* intermetallic VWNi₆ (Pmm2): r2SCAN spin polarisation of the current, negative for the minority spin 0.00 %, lowest plasma frequency of any direction 2.39 eV, highest plasma frequency of any direction 4.07 eV, resistivity times mean free path 13.6 10⁻¹⁶ Ω m², resistivity times mean free path, along the best axis 8.8 10⁻¹⁶ Ω m², resistivity times mean free path, along the worst axis 22.4 10⁻¹⁶ Ω m²
* Sc3SeS3 (I4132): r2SCAN spin polarisation of the current, negative for the minority spin 0.00 %, lowest plasma frequency of any direction 2.53 eV, highest plasma frequency of any direction 2.53 eV, resistivity times mean free path 30.1 10⁻¹⁶ Ω m², resistivity times mean free path, along the best axis 30.1 10⁻¹⁶ Ω m², resistivity times mean free path, along the worst axis 30.1 10⁻¹⁶ Ω m²
* Ba5Al5Pb (P-6m2): r2SCAN spin polarisation of the current, negative for the minority spin 0.00 %, lowest plasma frequency of any direction 2.07 eV, highest plasma frequency of any direction 2.36 eV, resistivity times mean free path 51.4 10⁻¹⁶ Ω m², resistivity times mean free path, along the best axis 48.4 10⁻¹⁶ Ω m², resistivity times mean free path, along the worst axis 58.7 10⁻¹⁶ Ω m²
* intermetallic Mg₆Cd₃In (P2₁/m): r2SCAN spin polarisation of the current, negative for the minority spin 0.00 %, lowest plasma frequency of any direction 4.72 eV, highest plasma frequency of any direction 5.78 eV, resistivity times mean free path 15.9 10⁻¹⁶ Ω m², resistivity times mean free path, along the best axis 13.5 10⁻¹⁶ Ω m², resistivity times mean free path, along the worst axis 19.3 10⁻¹⁶ Ω m²
* intermetallic LiBa₃Ca₄ (R3̄m): r2SCAN spin polarisation of the current, negative for the minority spin 0.00 %, lowest plasma frequency of any direction 1.73 eV, highest plasma frequency of any direction 1.97 eV, resistivity times mean free path 36.4 10⁻¹⁶ Ω m², resistivity times mean free path, along the best axis 31.5 10⁻¹⁶ Ω m², resistivity times mean free path, along the worst axis 39.5 10⁻¹⁶ Ω m²
* In₂Ta₂CS₂ (R3̄m): r2SCAN spin polarisation of the current, negative for the minority spin 0.00 %, lowest plasma frequency of any direction 2.89 eV, highest plasma frequency of any direction 6.74 eV, resistivity times mean free path 14.0 10⁻¹⁶ Ω m², resistivity times mean free path, along the best axis 10.7 10⁻¹⁶ Ω m², resistivity times mean free path, along the worst axis 38.5 10⁻¹⁶ Ω m²